- AgCdZr4 (P4/mmm): MACE-MPA-0 (machine-learned potential) lowest optical-branch frequency at the BZ center (negative for an imaginary mode) 59.83 cm^-1
- Sn4Sr3BaO12 (P4/mmm): rigid-ion Morse (force field) lowest optical-branch frequency at the BZ center (negative for an imaginary mode) 65.29 cm^-1
- TeSe2 (C2), -0.8% uniaxial strain along [010]: HSE06+D3 lowest optical-branch frequency at the BZ center (negative for an imaginary mode) 96.07 cm^-1
- AlInPSb (R3m), ε_[1-100] = +1.2%, uniaxial: MACE-MPA-0 (machine-learned potential) lowest optical-branch frequency at the BZ center (negative for an imaginary mode) 31.95 cm^-1
- calcium pyrovanadate (P-1), +3% axial strain along [010] at fixed cross-section: DFT (PBEsol) lowest optical-branch frequency at the BZ center (negative for an imaginary mode) 69.19 cm^-1, relative permittivity εr (electronic contribution, averaged over directions) 4.013, zero-frequency electronic refractive index (directional average) 2.003
- aluminum (P6/mmm): EAM (force field) lowest optical-branch frequency at the BZ center (negative for an imaginary mode) 33.31 cm^-1
- InAuMg4 (I422): r2SCAN meta-GGA lowest optical-branch frequency at the BZ center (negative for an imaginary mode) 67.78 cm^-1
- Sc3Zr (Cmmm): DFT (PBEsol) lowest optical-branch frequency at the BZ center (negative for an imaginary mode) 94.44 cm^-1, total EPC strength λ 0.687, conduction-electron mean free path at 300 K 1.860 nm
- GaHg3Sr (I4mm), ε_[100] = -1.5%, uniaxial: r2SCAN meta-GGA lowest optical-branch frequency at the BZ center (negative for an imaginary mode) 24.56 cm^-1
- KMgIrCl6 (P312): PET-MAD-S 1.6 (machine-learned potential) lowest optical-branch frequency at the BZ center (negative for an imaginary mode) 78.40 cm^-1
- iron(II) sulfide (P63/mmc): HSEsol lowest optical-branch frequency at the BZ center (negative for an imaginary mode) 157.3 cm^-1
- P2Se (P21/m), biaxially strained by +0.75% in the (001) plane: DFT-LDA lowest optical-branch frequency at the BZ center (negative for an imaginary mode) 73.94 cm^-1
- Sb4S5Te (C2/m): PET-OMAD-S (machine-learned potential) lowest optical-branch frequency at the BZ center (negative for an imaginary mode) -88.90 cm^-1
- PbSiCSn (P3m1): r2SCAN meta-GGA lowest optical-branch frequency at the BZ center (negative for an imaginary mode) 28.08 cm^-1
- Hf2NbAs (P4/mmm): DFT (PBEsol) lowest optical-branch frequency at the BZ center (negative for an imaginary mode) 83.58 cm^-1
- AuAg3Se2 (R32): DFT (PBEsol) lowest optical-branch frequency at the BZ center (negative for an imaginary mode) 55.73 cm^-1
- AuPd2RhMg4 (R-3m), ε_[0001] = +1%, uniaxial: DFT (PBEsol) lowest optical-branch frequency at the BZ center (negative for an imaginary mode) 78.48 cm^-1
- Ga2Al3PBi4 (R3m): DFT (PBEsol) lowest optical-branch frequency at the BZ center (negative for an imaginary mode) 25.04 cm^-1
- Cu3SbS4 (P-43m), in the Cu3AsS4 lattice: PET-OMAD-S (machine-learned potential) lowest optical-branch frequency at the BZ center (negative for an imaginary mode) 47.80 cm^-1
- Pt5Se6Te4 (P3m1), P = 2 GPa: r²SCAN+D3(BJ) lowest optical-branch frequency at the BZ center (negative for an imaginary mode) 25.68 cm^-1
- PdBaO3 (P63mc): r2SCAN meta-GGA lowest optical-branch frequency at the BZ center (negative for an imaginary mode) 74.33 cm^-1, relative permittivity εr (electronic contribution, averaged over directions) 5.292, zero-frequency electronic refractive index (directional average) 2.300, double refraction (ne − no) 0.675
- Ga2In2PAs3 (P3m1): r2SCAN meta-GGA lowest optical-branch frequency at the BZ center (negative for an imaginary mode) 39.96 cm^-1
- C4H10O (P1): SevenNet-0+D3(BJ) (machine-learned potential) lowest optical-branch frequency at the BZ center (negative for an imaginary mode) 60.53 cm^-1
- WTiSiC3 (P3m1): r2SCAN meta-GGA lowest optical-branch frequency at the BZ center (negative for an imaginary mode) 81.41 cm^-1
- 4H-tin disulfide: DFT-LDA lowest optical-branch frequency at the BZ center (negative for an imaginary mode) 32.63 cm^-1
- Al2NiIr2Ti3Si (Amm2): SevenNet-l3i5 (machine-learned potential) lowest optical-branch frequency at the BZ center (negative for an imaginary mode) 79.10 cm^-1
- titanium trisulfide (Cmcm), biaxially strained by -1.5% in the (010) plane: rVV10 lowest optical-branch frequency at the BZ center (negative for an imaginary mode) 41.40 cm^-1
- CdPbN2 (I-42d): DFT (PBEsol) lowest optical-branch frequency at the BZ center (negative for an imaginary mode) 82.81 cm^-1
- CuAu2Mg3 (Cmmm): PET-OMat-S (machine-learned potential) lowest optical-branch frequency at the BZ center (negative for an imaginary mode) 40.83 cm^-1
- ZnHg3CdS5 (R3m), P = 2 GPa: PET-OMat-S (machine-learned potential) lowest optical-branch frequency at the BZ center (negative for an imaginary mode) 20.80 cm^-1
- CuIrCoSn (F-43m): SevenNet-0 (machine-learned potential) lowest optical-branch frequency at the BZ center (negative for an imaginary mode) 78.94 cm^-1
- MnBaAs (P4/nmm): rVV10 lowest optical-branch frequency at the BZ center (negative for an imaginary mode) 58.13 cm^-1